| compound | symmetry | system | functional | remark | result |
|---|---|---|---|---|---|
| Hf$_{3}$GeO$_{8}$ | P$\bar{4}$3m | native O interstitial ($\mathrm{O_{i}}$) | r2SCAN with HSE06 band edges | further charges may be stable | zero-phonon line (ZPL) for electron capture at q = 0 3.33 eV; classical CC-diagram barrier to nonradiative electron trapping by a defect of charge 0 0.00 eV |
| 2H-WS2 | P63/mmc | interstitial C | HSE06 | - | zero-phonon line (ZPL) for electron capture at q = 0 0.81 eV; reorganisation energy λ for electron capture by a centre of charge 0 0.49 eV; mean phonon energy E$_{ph}$ for capture of an electron by the 0 charge state 28 meV; lower bound on the electron–phonon coupling strength (Huang–Rhys S) for electron capture at defect charge 0 17.4; classical CC-diagram barrier to nonradiative electron trapping by a defect of charge 0 0.05 eV |
| orthorhombic MgGeN2 | Pna21 | Al on Ge's site | r2SCAN with HSE06 band edges | further charges may be stable | zero-phonon line (ZPL) for electron capture at q = 0 3.21 eV; reorganisation energy λ for electron capture by a centre of charge 0 0.55 eV; mean phonon energy E$_{ph}$ for capture of an electron by the 0 charge state 70 meV; lower bound on the electron–phonon coupling strength (Huang–Rhys S) for electron capture at defect charge 0 7.9; classical CC-diagram barrier to nonradiative electron trapping by a defect of charge 0 3.19 eV; emission peak energy for radiative electron capture in charge state 0 2.66 eV |
| Ga(IO$_{3}$)$_{3}$ | P6$_{3}$ | Zn-for-Ga substitution ($\mathrm{Zn_{Ga}}$) | r2SCAN with HSE06 band edges | further charges may be stable | zero-phonon line (ZPL) for electron capture at q = 0 3.64 eV; reorganisation energy λ for electron capture by a centre of charge 0 0.99 eV; mean phonon energy E$_{ph}$ for capture of an electron by the 0 charge state 50 meV; lower bound on the electron–phonon coupling strength (Huang–Rhys S) for electron capture at defect charge 0 19.6; classical CC-diagram barrier to nonradiative electron trapping by a defect of charge 0 1.78 eV; emission peak energy for radiative electron capture in charge state 0 2.65 eV |
| Rb2NaAl6F21 | C2 | O on F's site, site 4c at 0.03 0.65 0.29 | r2SCAN with HSE06 band edges | By its imaginary polar vibration the perfect crystal would distort at 0 K, and these numbers are for the undistorted form | zero-phonon line (ZPL) for electron capture at q = 0 5.23 eV; reorganisation energy λ for electron capture by a centre of charge 0 2.35 eV; mean phonon energy E$_{ph}$ for capture of an electron by the 0 charge state 64 meV; lower bound on the electron–phonon coupling strength (Huang–Rhys S) for electron capture at defect charge 0 36.9; emission peak energy for radiative electron capture in charge state 0 2.89 eV |
| Sr2YAlTe5 | Cmc21 | Al vacancy | r2SCAN+rVV10 with HSE06 band edges | - | zero-phonon line energy E$_{ZPL}$ for capture of a hole by the defect with charge 0 0.89 eV; relaxation energy for hole capture in charge state 0 0.69 eV |
| Ag$_{2}$GaAlTe$_{4}$ | I$\bar{4}$ | F-for-Te substitution ($\mathrm{F_{Te}}$) | r2SCAN+rVV10 with HSE06 band edges | - | zero-phonon line (ZPL) for electron capture at q = +1 0.83 eV; reorganisation energy λ for electron capture by a centre of charge +1 0.82 eV; mean phonon energy E$_{ph}$ for capture of an electron by the +1 charge state 15 meV; lower bound on the electron–phonon coupling strength (Huang–Rhys S) for electron capture at defect charge +1 55.6; classical CC-diagram barrier to nonradiative electron trapping by a defect of charge +1 0.00 eV |
| zircon-type ScVO$_{4}$ | - | Zr-for-Sc substitution ($\mathrm{Zr_{Sc}}$) | HSE06 | further charges may be stable | zero-phonon line energy E$_{ZPL}$ for capture of a hole by the defect with charge 0 3.52 eV; relaxation energy for hole capture in charge state 0 1.19 eV; average phonon energy ⟨ħω⟩ for hole trapping at a defect of charge 0 89 meV; lower bound on the electron–phonon coupling strength (Huang–Rhys S) for hole capture at defect charge 0 13.3; classical barrier ΔE$_{b}$ for non-radiative hole capture in the 0 charge state 1.13 eV; PL peak position for radiative hole capture by the 0 charge state 2.33 eV |
| bixbyite In2O3 | Ia-3 | interstitial O | r2SCAN with HSE06 band edges | - | zero-phonon line (ZPL) for electron capture at q = +1 1.60 eV; reorganisation energy λ for electron capture by a centre of charge +1 0.82 eV; mean phonon energy E$_{ph}$ for capture of an electron by the +1 charge state 67 meV; lower bound on the electron–phonon coupling strength (Huang–Rhys S) for electron capture at defect charge +1 12.3; emission peak energy for radiative electron capture in charge state +1 0.78 eV |
| BaZnGaF$_{7}$ | P2$_{1}$/c | O-for-F substitution ($\mathrm{O_{F}}$), site multiplicity 4, Wyckoff letter e, coordinates 0.02 0.52 0.73 | r2SCAN with HSE06 band edges | - | zero-phonon line (ZPL) for electron capture at q = 0 4.26 eV; reorganisation energy λ for electron capture by a centre of charge 0 1.91 eV; mean phonon energy E$_{ph}$ for capture of an electron by the 0 charge state 42 meV; lower bound on the electron–phonon coupling strength (Huang–Rhys S) for electron capture at defect charge 0 45.4; emission peak energy for radiative electron capture in charge state 0 2.35 eV |
| Ba$_{2}$InGaO$_{5}$ | Imma | Mg-for-In substitution ($\mathrm{Mg_{In}}$) | r2SCAN with HSE06 band edges | further charges may be stable | zero-phonon line (ZPL) for electron capture at q = 0 2.39 eV; reorganisation energy λ for electron capture by a centre of charge 0 0.90 eV; mean phonon energy E$_{ph}$ for capture of an electron by the 0 charge state 47 meV; lower bound on the electron–phonon coupling strength (Huang–Rhys S) for electron capture at defect charge 0 19.0; classical CC-diagram barrier to nonradiative electron trapping by a defect of charge 0 0.61 eV; emission peak energy for radiative electron capture in charge state 0 1.49 eV |
| Sn$_{2}$(SO$_{4}$)$_{3}$ | P$\bar{1}$ | N-for-O substitution ($\mathrm{N_{O}}$), 2i Wyckoff site with reduced coordinates (0.31, 0.77, 0.03) | r2SCAN+rVV10 with HSE06 band edges | - | zero-phonon line (ZPL) for electron capture at q = 0 3.29 eV; reorganisation energy λ for electron capture by a centre of charge 0 1.61 eV; mean phonon energy E$_{ph}$ for capture of an electron by the 0 charge state 74 meV; classical CC-diagram barrier to nonradiative electron trapping by a defect of charge 0 0.44 eV; emission peak energy for radiative electron capture in charge state 0 1.68 eV; spectral width of the emission at room temperature (e⁻ capture, initial q = 0) 0.86 eV |